crystal  space group  theory  remark  result
La3Ag3Au2  P-62m, hexagonal  DFT (r2SCAN)  -  N(EF) 0.76 per eV per atom
Ag2BiScS4  P2/m, monoclinic  r2SCAN+SOC  The undoped crystal's own electrons and holes change the coefficient by 10 μV/K or more up to 10¹⁸ per cm³ at 900 K, and the second set's often at heavier doping and lower temperature too. Those values hang on the gap, and on giving electrons and holes the same relaxation time. r2SCAN usually makes a gap too narrow. HSE06 gives these bands a gap of 1.15 eV  σ/τ at zero doping and T = 600 K 0.0016 ×10¹⁸ per Ω m s; σ/τ at zero doping and T = 900 K 0.060 ×10¹⁸ per Ω m s
LiCo(CO3)2  R-3, rhombohedral  r2SCAN+U  -  principal EFG component Vzz at the Li site -0.097 ×10²¹ V/m²; EFG asymmetry parameter η at the Li site 0.00; unsigned quadrupole coupling constant (QCC) of Li 0.094 MHz; position of the highest-frequency peak in the lithium NQR spectrum 0.047 MHz; principal EFG component Vzz at the Co site 0.146 ×10²¹ V/m²; EFG asymmetry parameter η at the Co site 0.03
IrBrCl3  Cc  r2SCAN+rVV10  -  Bader volume averaged over Ir sites 14.5 Å^3; Bader volume averaged over Br sites 30.1 Å^3; Bader volume averaged over Cl sites 24.7 Å^3